Se replacing S in NaS2 (I-42d, No. 122) (16e position (0.03, 0.25, 0.3), grown under conditions most conducive to this defect) was studied in r²SCAN with HSE06 band edges (remark: further charges may be stable), where its formation energy with Fermi level in mid gap equals 0.11 eV.
Within r²SCAN with HSE06 band edges, Cl replacing O in CaAg2O4 (I4_1/a, No. 88) (μ_i fixed by the host's decomposition phases) (remark: further charges may be stable) is found to have a formation energy with Fermi level in mid gap of 1.43 eV.